Computed values

Pb3EuCl8 (R-3m); r2SCAN+rVV10; E_hull 103 meV atom⁻¹; cohesive energy Ec 3.56 eV per atom; electronic density of states at the Fermi level N(EF) 0.26 per eV per atom; γ_band 7.3 mJ/(mol K²); theoretical density 4.88 g/cm³; formation energy with SOC -1.635 eV per atom
Li2TaNbO6 (R3); r²SCAN; vibrational entropy at 50 K 8 J/(mol K); vibrational entropy at 100 K 35 J/(mol K); vibrational entropy at 200 K 109 J/(mol K); vibrational entropy at 298 K 176 J/(mol K); vibrational entropy at 600 K 325 J/(mol K); vibrational entropy at 1000 K 446 J/(mol K)